First-principles data

Crystal & Symmetry & Theory & Remark & Result \\
\hline
CuNi4Se5 & P21/m & r2SCAN+rVV10 & - & D_calc 6.94 g cm⁻³; E_coh per atom 4.04 eV/atom; density of states at the Fermi level 0.287 per eV per atom \\
MoCdTe2 & #6 & r2SCAN+rVV10 & - & D_calc 6.17 g cm⁻³; energy above the convex hull of competing phases 101 meV per atom; E_coh per atom 3.37 eV/atom \\
non-crystalline (In2O3)0.624(Ga2O3)0.085(ZnO)0.154(SnO2)0.137 & - & r2SCAN+rVV10 & a learned potential made the glass & material density 6.709 g cm⁻³; Young's modulus of elasticity 111.094 GPa; average cation CN 5.506; mean bond length 2.121 Å; formation energy E_f -1.793 eV/atom \\
C5H9N2O8Tb & #20 & r2SCAN+rVV10 & - & D_calc 2.48 g cm⁻³ \\